First-principles data

Within hybrid DFT (HSE06), a sheet of ScSiSe3 is found to have an electron affinity (EA) of 4.6 eV. A nanosheet of W2SnS4Se2 was studied in LAK (remark: doubtful), where its electron affinity (EA) equals 5.0 eV. Within hybrid DFT (HSE06), the (110) surface plane of orthorhombic Ge4TeSe3 [Pmn21, orthorhombic] (GeSe-terminated, with Ge beneath, from the bulk band edges) is found to have a surface electron affinity (EA) of 3.9 eV. The (011) surface of C20H26MnN4O12S2 [P-1] (ending in H over H2O and 2 O, from the bulk band edges) was studied in hybrid DFT (HSE06), where its surface electron affinity (EA) equals 3.8 eV. The (10-14) surface plane of rhombohedral calcium zirconium oxide [R-3, rhombohedral] (O-terminated, with 2 O beneath, from the bulk band edges) was studied in hybrid DFT (HSE06), where its surface electron affinity (EA) equals 1.1 eV. The (10-1) surface plane of monoclinic Ca6Se5S [C2/m, monoclinic] (Ca6Se5S-terminated, with Ca6Se5S beneath, from the bulk band edges) was studied in r2SCAN+rVV10, where its surface electron affinity (EA) equals 2.5 eV. Within hybrid DFT (HSE06), the (110) surface of Ag2CdSiS4 [Pmn21] (ending in Cd over S, from the bulk band edges) is found to have a surface electron affinity (EA) of 3.8 eV. The (100) surface plane of orthorhombic SrZnOTe [Cmc21, orthorhombic] (6.4 Å slab) was studied in HISS, where its surface electron affinity (EA) equals 2.1 eV. Within hybrid DFT (HSE06), the (100) surface of Nd3Au3Bi4 [I-43d] (ending in NdAu over 2 Bi, from the bulk band edges) (remark: 4f levels left out) is found to have a surface electron affinity (EA) of 3.5 eV. The (20-1) surface plane of monoclinic lanthanum(III) sulfate [C2/c, monoclinic] (terminated by a half layer of O, with O, La, O, O, S, O, SO2, O, S, O, O, La, O, 2 O and O beneath, from the bulk band edges) was studied in hybrid DFT (HSE06), where its surface electron affinity (EA) equals 1.5 eV. Within DFT (PBEsol), the (11-20) surface plane of rhombohedral LaYGeSe [R3m, rhombohedral] (4.2 Å slab) is found to have a surface electron affinity (EA) of 3.1 eV. Within r2SCAN+rVV10, the (100) surface plane of orthorhombic Sr5In2P6 [Pbam, orthorhombic] (Sr-terminated, with P and P beneath, from the bulk band edges) is found to have a surface electron affinity (EA) of 3.1 eV.